Formula & Space group & Functional & Result \\
\hline
NiAlW2O8 & P1 & r²SCAN+U & elastic stiffness C24 0.0 GPa; elastic stiffness C25 17.5 GPa; elastic stiffness C26 6.0 GPa; elastic stiffness C34 6.7 GPa; elastic stiffness C35 20.8 GPa; elastic stiffness C36 -0.4 GPa \\
CaSc3Pd4 & P4/mmm & r2SCAN & elastic stiffness C11 138 GPa; elastic stiffness C12 77.2 GPa; elastic stiffness C13 66.8 GPa; elastic stiffness C33 158 GPa; elastic stiffness C44 33.1 GPa; elastic stiffness C66 41.8 GPa \\
Hf$_2$ZrInB & P4/mmm & r2SCAN & elastic stiffness C11 290 GPa; elastic stiffness C12 49.9 GPa; elastic stiffness C13 47.4 GPa; elastic stiffness C33 280 GPa; elastic stiffness C44 74.5 GPa; elastic stiffness C66 81.7 GPa \\
ScMg2Pt3 & P4/mmm & r2SCAN & elastic stiffness C11 166 GPa; elastic stiffness C12 148 GPa; elastic stiffness C13 93.4 GPa; elastic stiffness C33 253 GPa; elastic stiffness C44 63.4 GPa; elastic stiffness C66 86.2 GPa \\